1. monoclinic AlCuMo<sub>2</sub>Se<sub>8</sub> in P2: DFT (PBE) cell volume (12 atoms) 248.6 Å³
2. LaAc3O4Te2 in C2/m: hybrid DFT (HSE06) conventional cell volume 958.8 Å³, number of atoms in the cell 40, volume per atom 23.97 Å³
3. monoclinic Ge<sub>2</sub>O<sub>6</sub>Sn in C2: rigid-ion Morse (force field) conventional cell volume (Z = 2) 326.3 Å³
4. monoclinic MoNbW in C2/m: SevenNet-0 (machine-learned potential) unit-cell volume (12 atoms) 200.7 Å³, volume per atom 16.72 Å³
5. Zr2VAg in P4/mmm: DFT (r2SCAN) cell volume (4 atoms) 76.76 Å³
6. rhombohedral GaLaO<sub>3</sub> in R-3c: MACE-MPA-0+D3(BJ) (machine-learned potential) unit cell volume (hexagonal axes, Z = 6) 356.8 Å³
7. monoclinic Co<sub>2</sub>Ni<sub>4</sub>Pd<sub>3</sub> in C2/m: DFT (r2SCAN) cell volume V 219.4 Å³, number of atoms in the cell 18
8. Zn3MoN4 in I-42m: HISS volume of the conventional unit cell 191.3 Å³, number of atoms in the cell 16
9. HfGeSeTe3 in Cmc21: PET-OMat-S+D3(BJ) (machine-learned potential) unit-cell volume 654.9 Å³, number of formula units Z 4
10. monoclinic BrRe<sub>3</sub>Se<sub>4</sub> in P2<sub>1</sub>/c: r2SCAN+rVV10 unit-cell volume (32 atoms) 795.2 Å³
11. orthorhombic Ir<sub>5</sub>Nb<sub>2</sub>Ta<sub>2</sub> in Immm: DFT (r2SCAN) volume of the conventional unit cell (18 atoms) 284.9 Å³, volume per atom 15.83 Å³
12. cubic H<sub>6</sub>K<sub>2</sub>LiLu in Fm-3m: DFT (r2SCAN) unit-cell volume 594.8 Å³, number of atoms in the cell 40
13. orthorhombic Ga<sub>2</sub>Ni<sub>3</sub>Sr in Cmmm: DFT (r2SCAN) cell volume V (12 atoms) 188.0 Å³
14. trigonal Ag<sub>7</sub>Ga<sub>2</sub> in P-3m1: r2SCAN-L cell volume (9 atoms) 157.7 Å³
15. monoclinic Hf<sub>2</sub>S<sub>2</sub>Se<sub>4</sub>V in Cm: r2SCAN+D3(BJ) unit cell volume 406.6 Å³, number of atoms in the cell 18
16. δ-NTa: DFT (PBE) cell volume V 86.24 Å³, number of atoms in the cell 8